1. Sr2IrRhO8 in C2: PBEsol+DMFT γ 13.72 mJ/(mol K²)
2. Ti2GeSi2 in Immm: PBEsol+DMFT γ 3.515 mJ/(mol K²)
3. ScNbMnFe in P42/mmc, (001) plane strained biaxially by +3%: PBEsol+DMFT γ 20.116 mJ/(mol K²)
4. SrCaCuO2F2 in Cmcm: PBEsol+DMFT (remark: doubtful: the run may have ended in a false, metastable or unconverged electronic or spin state) γ 5.600 mJ/(mol K²)
5. ordered Ba0.5Sr0.5RhO3 in P3m1, under biaxial strain of +3.6% in the (0001) plane, other dimensions fixed: PBEsol+DMFT γ 11.550 mJ/(mol K²)
6. LaNiAgSi2 in P4/nmm: PBEsol+DMFT γ 3.790 mJ/(mol K²)
7. BaRuAs in P4/nmm, (001) plane strained biaxially by -1%: PBEsol+DMFT γ 5.787 mJ/(mol K²)
8. (11-20) LaFe2Si surface in R3m, t_film = 3.9 Å: PBEsol+DMFT γ 70.00 mJ/(mol K²)
9. CoGe2 in Fm-3m: PBEsol+DMFT γ 3.504 mJ/(mol K²)
10. (001) Ru2Co3 surface in Immm, t_film = 12.6 Å: PBEsol+DMFT γ 62.80 mJ/(mol K²)
11. TaCo2 in Fd-3m: PBEsol+DMFT γ 17.448 mJ/(mol K²)
12. ZrCo2Sb2 in I4/mmm: PBEsol+DMFT γ 33.465 mJ/(mol K²)
13. Co7Pt in Fm-3m, (001) plane strained biaxially by +1%: PBEsol+DMFT γ 115.84 mJ/(mol K²)
14. LaCu3O4 in Pm-3n, pressure: 8 GPa: PBEsol+DMFT γ 10.880 mJ/(mol K²)
15. CoAu5 in Cmmm, on the lattice of CoPt5: PBEsol+DMFT γ 104.52 mJ/(mol K²)
16. titanium(I) fluoride (TiF) in R-3m, under biaxial strain of +2% in the (0001) plane, other dimensions fixed: PBEsol+DMFT γ 0.870 mJ/(mol K²)